According to r²SCAN, Zr2Be2In (P-3m1, trigonal) has a magnetic moment of 0.00 μB per formula unit.
According to EV93, CoTiVO4 (Cm, monoclinic) has a magnetic moment of 0.02 μB per formula unit.